{"compound": "Co₄BeGaSi₂", "space_group": "R3̄m, No. 166", "method": "r2SCAN", "unit cell volume (hexagonal axes) [Å³]": 245.8, "number of formula units Z": 3, "volume per atom [Å³]": 10.24}
{"compound": "La3CuZrS7", "space_group": "P63", "method": "HSE06", "unit cell volume (Z = 2) [Å³]": 575.3}
{"compound": "TaIr₂Cu", "space_group": "I4/mmm, No. 139", "method": "PBEsol", "unit cell volume [Å³]": 114.1, "number of atoms in the cell": 8, "volume per atom [Å³]": 14.26}
{"compound": "CaIrO3-type gallium sesquioxide", "method": "GFN1-xTB (tight binding)", "unit cell volume (20 atoms) [Å³]": 205.7}
{"compound": "Au4In7Pd", "space_group": "P-43m", "method": "MS-PBEl", "unit cell volume [Å³]": 272.1, "number of formula units Z": 1}
{"compound": "carbon (C)", "space_group": "Fd3̄m, No. 227", "method": "revTPSS", "unit cell volume (8 atoms) [Å³]": 45.16}
{"compound": "TaW₅", "space_group": "Cmmm, No. 65", "method": "r2SCAN", "unit cell volume (12 atoms) [Å³]": 194.2, "volume per atom [Å³]": 16.18}
{"compound": "LiAgIn₂", "space_group": "F4̄3m, No. 216", "method": "revPBE", "unit cell volume (16 atoms) [Å³]": 348.0}
{"compound": "La₂PdAl₄Ge₂", "space_group": "I4/mmm, No. 139", "method": "r2SCAN", "unit cell volume [Å³]": 378.5, "number of formula units Z": 2}
{"compound": "AlIn₃S₄", "space_group": "Pm3̄m, No. 221", "method": "PBEsol", "unit cell volume [Å³]": 165.7, "number of atoms in the cell": 8}
{"compound": "In2O3", "space_group": "C2/m", "method": "r2SCAN", "unit cell volume (Z = 6) [Å³]": 369.5}
{"compound": "Ga₅AlAs₆", "space_group": "P3m1, No. 156", "method": "GFN1-xTB (tight binding)", "unit cell volume [Å³]": 284.1, "number of atoms in the cell": 12}
{"compound": "Ag₂CdSiSe₂S₂", "space_group": "Fmm2, No. 42", "method": "r2SCAN", "unit cell volume (Z = 4) [Å³]": 766.1}
{"compound": "Rb₂BaCl₆", "space_group": "P1̄, No. 2", "method": "r²SCAN+rVV10", "unit cell volume [Å³]": 278.9, "number of formula units Z": 1}
{"compound": "B2 iron rhodium", "method": "r2SCAN", "unit cell volume (Z = 1) [Å³]": 26.80}
{"compound": "ScMnSi", "space_group": "Pnma", "method": "PBEsol", "unit cell volume [Å³]": 180.2, "number of formula units Z": 4}